Simulation summary

crystal, space group, method, result
F₆GaV, R-3, TM, "volume of the conventional unit cell (hexagonal axes, 24 atoms) 277.7 Å³; volume per atom 11.57 Å³"
Se₃TeZn₄, P-43m, Stillinger-Weber (force field), volume of the conventional unit cell (8 atoms) 194.5 Å³
BrCl₂Li₃, Imm2, DFT (PBEsol), volume of the conventional unit cell 258.1 Å³; number of atoms in the cell 12
CoGe₂Tm₂, C2/m, DFT (PBE), volume of the conventional unit cell (20 atoms) 382.4 Å³